Nb5Al in Cmmm was studied in r2SCAN meta-GGA, where its length of lattice vector a equals 4.504 Å, its lattice parameter b equals 13.68 Å, its c equals 3.438 Å, its theoretical density equals 7.707 g/cm³ and its average nearest-neighbor distance equals 2.809 Å.
Antisite tellurium on the indium sublattice (Te_In) in In₂Te₂Se in Cc (site 4a: 0.05 0.26 0.51) was studied in r2SCAN+rVV10 with HSE06 band edges, where its no. of unpaired e⁻ (charge +2) equals 1, its no. of unpaired e⁻ (charge +1) equals 0.00, its no. of unpaired e⁻ (charge 0) equals 1, its no. of unpaired e⁻ (charge -1) equals 0.00, its no. of unpaired e⁻ (charge -2) equals 1 and its no. of unpaired e⁻ (charge -3) equals 0.00.
Within r2SCAN meta-GGA, a (010)-oriented surface of Ca₃Zn₂S₅ in Pnma is found to have a surface energy per unit area of 0.8 J/m2.
SrAg₂O₄ in I4₁/a was studied in r2SCAN meta-GGA, where its main component V_zz of the EFG tensor at O equals -13.6 ×10²¹ V/m², its O-site field-gradient asymmetry parameter equals 0.69, its magnitude of e²qQ/h at the O site equals 8.42 MHz and its highest zero-field quadrupole resonance frequency of the O nuclei equals 2.35 MHz.
Ta₈Al in I4/mmm ((001)-plane biaxial strain: -1%) was studied in r2SCAN+SOC, where its cell volume per atom equals 18 Å3/atom.
Mg3TaN3F in Pm-3m was studied in DFT (PBEsol), where its bulk modulus B_0 equals 198 GPa.
CaAl4O7 in C2/c was studied in r2SCAN meta-GGA, where its optical permittivity ε_opt equals 2.68, its min. optical phonon freq. (Γ point) equals 108 cm-1 and its frequency of the highest optical mode at the Γ point (LO–TO splitting included) equals 1007 cm-1.
Within HSE06 hybrid DFT, Rb2KHgInTeS3 in P21/c is found to have a calculated lowest direct bandgap of 2.41 eV and a calculated band gap including spin-orbit coupling of 2.25 eV.
glassy Sn–As–Se (7 at.% Sn, 25 at.% As and 68 at.% Se) was studied in r2SCAN meta-GGA (remark: a learned potential made the glass), where its ε_s equals 11.300.
Within SevenNet-l3i5 (machine-learned potential), CuSnSb in P3m1 (remark: doubtful: it relaxed to a cell whose proportions differ from the given one's by over 8%) is found to have a lowest optical-branch frequency at the BZ center (negative for an imaginary mode) of 75.58 cm-1.
The (100) surface of Mg6RhAg in I4/mmm (11.4 Å film) was studied in TM (remark: doubtful: it includes the strain energy of another functional's geometry), where its surface energy per unit area equals 1.1 J/m2.
Within r2SCAN meta-GGA, SrGa2Si2O8 in C2/c is found to have a B/G of 3.00, a compressional wave velocity of 5.70 km/s, a speed of sound (transverse waves) of 2.74 km/s, an average sound speed v_avg of 3.08 km/s, a characteristic Debye temperature Θ of 380 K and an amorphous limit of the lattice thermal conductivity of 1.1 W/m-K.